{"formula": "rhombohedral Al2PAs", "sg": "R3m", "case": "Ga at the Al position (GaAl) (next to 4 As), 1/16 substitution", "xc": "PBEsol+D3", "remark": "doubtful: it includes the strain energy of another functional's geometry", "energy of substitution [eV]": 0.26}